Simulation summary

GGA-PBE gives Li8AlAs in P63mc a net magnetic moment per f.u. of 0.00 Bohr magnetons. r2SCAN+rVV10 predicts that As2SeS2 in Pnma, #62 has a total magnetic moment per formula unit of 0.00 μB. r2SCANh gives pyrochlore gadolinium zirconate a net magnetic moment of 0.00 μB/formula unit. r2SCAN meta-GGA predicts that CoPdS2 in Pmmm has a total magnetic moment of 0.00 μB per formula unit.